## TaS2 contact to ML α-In2Se3 (octahedral In down)
r2SCAN+rVV10 results
unrelaxed work of separation: 0.252 J/m²
spacing: 3.33 Å
work function of the contact: 6.13 eV
change of vacuum level on adding the sheet: -1.46 eV

## CsCo2P2 (I4/mmm, no. 139)
r2SCAN results
colour CIELAB (L*): 73
colour CIELAB (a*): -4
colour CIELAB (b*): 15
colour CIELAB (C*): 16

## NbRh3 (Pm-3m)
r2SCAN results
density of states within about 0.4 eV of the Fermi level: 0.581 states/eV per atom

## BiSb3Te6 (Cm, no. 8), n-type carriers
HSE06+SOC results
Seebeck coefficient at 600 K (doping 1e+18 per cm³): 19 μV/K
Seebeck coefficient at 600 K (doping 1e+19 per cm³): -114 μV/K
Seebeck coefficient at 600 K (doping 1e+20 per cm³): -91 μV/K

## LiCaN (Pnma)
r2SCAN results
energy above hull: 0.0 meV/atom
cohesive energy: 3.59 eV/atom
density: 2.39 g/cm³

## Mn3S4 (P-1, no. 2)
r2SCAN results
nearest neighbours (Mn–S): 2.34 Å

## RhPdGa2 (C2/m)
r2SCAN results
elastic constant (C44): 69.6 GPa
elastic constant (C55): 50.5 GPa
elastic constant (C66): 43.9 GPa
elastic constant (C15): -17.2 GPa
elastic constant (C25): 22.7 GPa
elastic constant (C35): -24.1 GPa

## germanium monoarsenide (R3m, no. 160)
r2SCAN+rVV10 results
reflectance (450 nm): 47 %
reflectance (550 nm): 41 %
reflectance (633 nm): 38 %
reflectance (650 nm): 38 %